Simulation summary

With r2SCAN, we obtain for InZn4La5 in P4/mmm a saturation magnetisation μ_0M_s of 0.015 T and a Fermi-level spin polarization of 0.0 %.

Calculations on AlCo8Y3 in R3m with r2SCAN yield a saturation magnetisation μ_0M_s of 0.70 T and a Fermi-level spin polarization of -42 %.

Calculations on KTl2PuF6 in P-1 with r2SCAN+U yield a saturation magnetisation μ_0M_s of 0.28 T.

With r2SCAN+U, we obtain for Mg2Cr3O8 in P-1 a saturation magnetisation μ_0M_s of 0.52 T.

Calculations on C12H38CuO14S8 in P-1 with r2SCAN+rVV10 yield a saturation magnetisation μ_0M_s of 0.017 T.

Calculations on KPuO5P in C2/c with r2SCAN+U yield a saturation magnetisation μ_0M_s of 0.38 T.

Calculations on C30H18CuN2O8Re2S10 in P-1 with r2SCAN+rVV10 yield a saturation magnetisation μ_0M_s of 0.013 T.

With r2SCAN, we obtain for Sc2Ce2Si2C in I4/mmm a saturation magnetisation μ_0M_s of 0.15 T and a Fermi-level spin polarization of 85 %.